Simulation summary

PdRh2Te6 (palladium rhodium telluride) (space group C2/m, #12) was studied in r2SCAN+rVV10, where its volume of the unit cell equals 439.0 Å³ and its number of formula units Z equals 2.